Simulation summary

monoclinic Cs3Pr2ErTe6 (C2/m) was studied in r²SCAN+rVV10, where its conduction-band effective mass along b equals 0.42 m₀, its electron effective mass along the a axis equals 0.43 m₀ and its electron effective mass perpendicular to the ab plane equals 0.64 m₀.